Computed values

hexagonal Y₂O₂S (space group P3̄m1, #164) / DFT-HSE06 / a-axis lattice thermal conductivity at 300 K (BTE, HSE06) 16.72 W/(m·K) / lattice thermal conductivity κb at 300 K from HSE06 BTE calculations 16.72 W/(m·K) / phonon thermal conductivity along c at 300 K from Boltzmann transport calculations with the HSE06 hybrid functional 11.63 W/(m·K) / phonon mean free path at 50% cumulative lattice thermal conductivity at 300 K (BTE, HSE06) 53.1 nm / HSE06-BTE average κ_lat at 300 K with no isotope scattering 15.08 W/(m·K) / HSE06 four-phonon scattering fraction for heat-carrying modes at 300 K 3.6 %